Simulation summary

- AsCaCu (space group No. 194): DFT-PBEsol lowest optical phonon frequency at Γ (imaginary shown as negative) 81.31 cm⁻¹, αV/3 (300 K) 13.70 10⁻⁶/K, mean Gruneisen parameter ⟨γ⟩ (300 K) 1.322, heat capacity at constant pressure (300 K) 72.39 J/(mol K), S(298.15 K) 103.56 J/(mol K)
- Sr2OTe (space group P4/nmm): DFT-r2SCAN lowest optical phonon frequency at Γ (imaginary shown as negative) 49.28 cm⁻¹, αV/3 (300 K) 12.99 10⁻⁶/K, linear thermal expansion coefficient perpendicular to the c axis at 300 K 13.10 10⁻⁶/K, αc at 300 K 12.78 10⁻⁶/K, mean Gruneisen parameter ⟨γ⟩ (300 K) 1.296, heat capacity at constant pressure (300 K) 94.52 J/(mol K)